Sc3Zr2N5 (R-3m, #166) / r2SCAN meta-GGA / unit cell volume (hexagonal axes) 349.2 Å³ / number of formula units Z 3
Na (Im-3m, #229) / WC / unit cell volume 72.59 Å³ / number of atoms in the cell 2
α-GeTe (R3m) / MACE-MPA-0 (machine-learned potential) / cell volume V (hexagonal axes) 171.5 Å³ / number of atoms in the cell 6
V2NP (P63/mmc) / DFT (PBEsol) / cell volume V (8 atoms) 85.27 Å³
ZnCdTe2 (Fdd2) / PET-OMat-S (machine-learned potential) / unit cell volume 1048 Å³ / number of atoms in the cell 32
ordered Hf0.5Ti0.5Se2 (P21/m, #11) / DFT (PBE) / unit-cell volume 266.5 Å³ / number of atoms in the cell 12 / volume per atom 22.21 Å³
CsSiF5 (P212121, #19) / r2SCAN+rVV10 / unit cell volume 437.6 Å³ / number of formula units Z 4
Mn4OF6 (P42/nmc) / r2SCAN+U / unit cell volume 264.9 Å³ / number of formula units Z 2
Gd2Ir3PtSi4 (P-4m2, #115) / r2SCAN meta-GGA / unit cell volume 166.2 Å³ / number of atoms in the cell 10
Cd3Mg2Se5 (Imm2) / r2SCAN meta-GGA / cell volume V (20 atoms) 555.2 Å³ / volume per atom 27.76 Å³
skutterudite CoAs3 (Im-3) / PBE0 / unit cell volume 544.6 Å³ / number of formula units Z 8
TiO2 (P3121, #152) / SevenNet-l3i5+D3(BJ) (machine-learned potential) / unit cell volume (Z = 3) 152.8 Å³
YMg8Zn4 (I4/mmm, #139) / r2SCAN meta-GGA / cell volume 513.0 Å³ / number of formula units Z 2 / volume per atom 19.73 Å³
La4O4BrCl3 (P4mm) / r2SCAN meta-GGA / cell volume V 242.2 Å³ / number of atoms in the cell 12 / volume per atom 20.18 Å³
BiSbTe3 (C2/m, #12) / rVV10 / unit cell volume 701.0 Å³ / number of atoms in the cell 20
LiLaSnGe (Cmcm, #63) / r2SCAN meta-GGA / cell volume V (16 atoms) 365.1 Å³